Calculated properties

Calculations on CuPtRuTa in F-43m with r2SCAN meta-GGA yield a volume of the unit cell (Z = 4) of 232.8 Å³.

Calculations on AuLiNaSb in Pmmn with r²SCAN+rVV10 yield a unit-cell volume of 360.8 Å³ and a number of formula units Z of 4.

With r2SCAN meta-GGA, we obtain for Ba4BiI5 in Immm a cell volume of 995.1 Å³ and a number of atoms in the cell of 20.

Calculations on CdAgLaAs2 in P3m1 with DFT (PBEsol) yield a volume of the unit cell of 116.9 Å³ and a number of formula units Z of 1.